Simulation summary

According to r²SCAN+rVV10, Zn(N3)2 (space group P2_1/c) has an energy above hull of 405 meV/atom, a cohesive energy of 4.00 eV/atom and a density of 2.66 g/cm³.
According to r²SCAN+rVV10, CuAsO4 (space group C2/m) has an energy above hull of 95 meV/atom, a cohesive energy of 4.08 eV/atom and a density of 5.36 g/cm³.
At the r²SCAN+U+rVV10 level, RbInVBr6 (space group P-31c) shows an energy above hull of 25 meV/atom and a density of 3.94 g/cm³.
At the r²SCAN+rVV10 level, Rb3Bi2ScS6 (space group C2/m) shows an energy above hull of 4 meV/atom, a cohesive energy of 3.82 eV/atom, a density of 4.69 g/cm³ and a formation energy with spin-orbit coupling of -1.234 eV/atom.
At the r²SCAN+U+rVV10 level, NH4FeCl4 (space group I41/a) shows an energy above hull of 0.0 meV/atom and a density of 2.05 g/cm³.
According to r²SCAN+rVV10, NaTlSnBr6 (space group P-31c) has an energy above hull of 50 meV/atom, a cohesive energy of 2.77 eV/atom, a density of 4.47 g/cm³ and a formation energy with spin-orbit coupling of -0.989 eV/atom.
When Cs2S (Pnma) is measured, the cohesive energy is 2.74 eV per atom (heats of formation) and the density is 4.19 g/cm³ (direct density measurement). At the r²SCAN+rVV10 level, Cs2S (space group Pnma) shows an energy above hull of 0.0 meV/atom, a cohesive energy of 2.82 eV/atom and a density of 4.23 g/cm³.
At the r²SCAN+rVV10 level, CsLiSrI4 (space group P21/m) shows an energy above hull of 21 meV/atom, a cohesive energy of 3.18 eV/atom, a density of 4.22 g/cm³ and a formation energy with spin-orbit coupling of -1.717 eV/atom.
According to r2SCAN meta-GGA, MgTiPt2Sb2 (space group I-42d) has an energy above hull of 0.0 meV/atom, a cohesive energy of 4.71 eV/atom, a density of 9.64 g/cm³ and a formation energy with spin-orbit coupling of -0.891 eV/atom.
At the r2SCAN meta-GGA level, RbTa(PO4)2 (space group P-3) shows an energy above hull of 0.0 meV/atom, a cohesive energy of 5.86 eV/atom, a density of 4.01 g/cm³ and a formation energy with spin-orbit coupling of -2.674 eV/atom.
According to r2SCAN meta-GGA, Y3Ga5S12 (space group Ia-3d) has an energy above hull of 44 meV/atom, a cohesive energy of 4.47 eV/atom and a density of 3.96 g/cm³.
At the r2SCAN meta-GGA level, BaZnBe2(BO3)2F2 (space group P-3) shows an energy above hull of 0.0 meV/atom, a cohesive energy of 5.97 eV/atom and a density of 4.44 g/cm³.